We ran r2SCAN on Lu2Mo3O12 (lutetium molybdate) (space group C2/c, #15) and found that its vibrational entropy (50 K) is 29 J/(mol K), its vibrational entropy (100 K) is 97 J/(mol K), its vibrational entropy (200 K) is 235 J/(mol K), its vibrational entropy (298 K) is 348 J/(mol K), its vibrational entropy (600 K) is 595 J/(mol K) and its vibrational entropy (1000 K) is 799 J/(mol K). When SrPdS2 (space group I41/amd) is calculated with r2SCAN+rVV10, harmonic, the ratio of the lowest phonon gap's upper edge to its lower (1 if there is no gap) by r2SCAN is 1.1, the zero-point energy by r2SCAN is 36.0 meV per atom and the vibrational entropy at 298 K by r2SCAN is 125.2 J/(mol K).